Calculated properties

When Ti2Cu3 on top of Si (110) is calculated with r²SCAN with HSE06 band edges (remark: this method failed its lab check), the n-type SBH is 0.34 eV and the p-type SBH is 0.77 eV. We ran r²SCAN with HSE06 band edges on Al on top of AlAs (110) (remark: this method failed a lab check: a barrier's change between two contacts on one III–V crystal; this method failed a lab check: a barrier's change between two nitrides or other such compounds on Si or Ge) and found that its n-type SBH is 0.89 eV and its p-type SBH is 1.10 eV. In experiments on Al on AlAs, the Schottky barrier for electrons is 0.99 eV (film, (100) face, n-type, MBE-grown As-rich (1x1) starting surface, I-V) and the Schottky barrier for holes is 1.4 eV.